Simulation summary

| compound | symmetry | method | remark | net moment per formula unit [μB] |
|---|---|---|---|---|
| orthorhombic LaLuS3 | Cmcm | DFT-PBE | - | 0.00 |
| NbMo2B4 | Immm | DFT (r2SCAN) | - | 0.00 |
| rhombohedral TiSnO3 | R-3c | r²SCAN+rVV10 | - | 0.00 |
| InAlSe3 | R3m | r²SCAN+rVV10 | - | 0.00 |
| tetragonal Mn4H5 | P-42m | TPSS | another spin order may be lower | 12.37 |
| La2Ir4ZnGe3 | P-4m2 | DFT (r2SCAN) | - | 0.00 |
| rhombohedral Sc2CuS | R-3m | DFT (r2SCAN) | - | 0.00 |
| tetragonal V2O5 | P4/n | hybrid DFT (HSE06) | - | 0.00 |
| rhombohedral KAu2As | R-3m | HSEsol | - | 0.00 |
| tetragonal Fe2Pd5Cu | I4/mmm | DFT (r2SCAN) | - | 0.00 |
| VSb4 | C2/c | hybrid DFT (HSE06) | doubtful: it relaxed to a cell whose proportions differ from the given one's by over 8%; another spin order may be lower | 3.00 |
| cubic perovskite LiEuH3 | - | DFT (r2SCAN) | - | 7.0 |
| double perovskite Cs2NaMoCl6 | Fm-3m | DFT-PBE | - | 0.00 |
| monoclinic Sr7CaMn3Ti5O24 | Cm | r²SCAN+U | - | 0.00 |
| cubic TiO | Pm-3m | r²SCAN+rVV10 | - | 0.4 |
| hexagonal CoPd | P-6m2 | DFT-PBEsol | - | 2.19 |
| rhombohedral NiAgCu2 | R-3m | DFT-PBE | - | 0.17 |
| orthorhombic NaSm2Rh2 | Immm | DFT (r2SCAN) | 4f moments left out | 0.00 |
| cubic LiMnPtSn | F-43m | DFT (r2SCAN) | - | 4.11 |
| hexagonal CsRuO3 | P6_3/mmc | r²SCAN+rVV10 | - | 3.0 |
| alpha-SrTa2O6 | - | r²SCANh | - | 0.00 |
| orthorhombic La3SiSb | Cmmm | r²SCAN+rVV10 | - | 0.00 |
| trigonal GeAsS | P-3m1 | r²SCAN+D4 | - | 0.00 |
| Mn2Co3Ge | R-3m | DFT (r2SCAN) | - | 12.8 |